Calculated properties

Calculations on Fr2NbSeCl5 in I4mm (-3% uniaxial strain along [001]) with r2SCANh yield a calculated Eg (direct) of 2.667 eV.

Calculations on Al2Ga4InAs7 in R3m with HSE yield a calculated Eg (direct) of 1.167 eV.